DFT results

compound & symmetry & method & density of states at the Fermi level with spin-orbit coupling [per eV per atom] \\
\hline
YAgSb2 & P4/nmm & DFT-r2SCAN & 0.25 \\